{"compound": "defect chalcopyrite CdAl2Te4", "space_group": "I-4", "method": "r2SCAN meta-GGA", "unit cell volume [Å³]": 463.1, "number of atoms in the cell": 14}
{"compound": "BiGa2AgTe2", "space_group": "I-4m2", "method": "SevenNet-0 (machine-learned potential)", "unit cell volume [Å³]": 392.7, "number of formula units Z": 2}
{"compound": "silver indium disulfide", "space_group": "R-3m", "method": "DFT (PBEsol)", "unit cell volume (hexagonal axes, Z = 3) [Å³]": 229.9}
{"compound": "TiPt7", "space_group": "Fm-3m", "method": "r2SCAN meta-GGA", "unit cell volume [Å³]": 487.7, "number of atoms in the cell": 32}
{"compound": "TlRb2As", "space_group": "Amm2", "method": "DFT (PBEsol)", "unit cell volume (Z = 2) [Å³]": 310.8}
{"compound": "RuSn3Pb5", "space_group": "Amm2", "method": "DFT (PBEsol)", "unit cell volume [Å³]": 478.8, "number of atoms in the cell": 18}
{"compound": "Zr5Al3N", "space_group": "P63/mcm", "method": "DFT-LDA", "unit cell volume (Z = 2) [Å³]": 314.5}
{"compound": "ScFe4As2", "space_group": "P42/mnm", "method": "r2SCAN meta-GGA", "remark": "doubtful", "unit cell volume (14 atoms) [Å³]": 202.2}